{"formula": "H₄NI phase III", "xc": "DFT (LDA)", "unit cell volume (12 atoms) [Å³]": 147.0, "volume per atom [Å³]": 12.25}